Computed values

baddeleyite-structured hafnium oxide (001)–tantalum(110) interface by r2SCAN+rVV10 with HSE06 band edges -> n-type SBH 1.39 eV
Zr3RhPt2Zn2Al [Amm2] by r²SCAN -> Zr 4d orbital occupancy per atom 3.1, DOS-weighted average of E − EF over occupied Zr 4d states -2.57 eV, Rh 4d orbital occupancy per atom 8.6, DOS-weighted average of E − EF over occupied Rh 4d states -2.71 eV, Pt 5d orbital occupancy per atom 8.9, DOS-weighted average of E − EF over occupied Pt 5d states -4.16 eV